DFT results

Q: What does PBEsol give for orthorhombic AuInSSe [I212121, orthorhombic] (remark: without LO-TO splitting)?
A: The highest zone-center phonon is 297 cm-1.

Task: estimate the r2SCAN + SOC result for holes in tetragonal Ba3Bi2O6 [I4/mmm, tetragonal] (remark: The undoped crystal's own electrons and holes change the coefficient by 10 μV/K or more up to 10¹⁸ per cm³ at 600 K and up to 10¹⁹ at 900 K, and the second set's often at heavier doping and lower temperature too. Those values hang on the gap, and on giving electrons and holes the same relaxation time. r2SCAN usually makes a gap too narrow. HSE06 gives these bands a gap of 1.00 eV).
Answer: Seebeck coefficient at 600 K (doping 1e+18 per cm³) 478 μV/K, Seebeck coefficient at 600 K (doping 1e+19 per cm³) 303 μV/K and Seebeck coefficient at 600 K (doping 1e+20 per cm³) 111 μV/K

Task: estimate the r²SCAN result for monoclinic AgInTeSe [Cc, monoclinic].
Answer: mean electronic permittivity 9.20, mean static permittivity 11.9, mean polar phonon 22 meV and mean phonon 14 meV

Task: estimate the DD-PBE0 result for YCu2BiO2Se2 [P4mm].
Answer: calculated widest gap near the Fermi level 1.131 eV and calculated gap between filled and empty levels 1.131 eV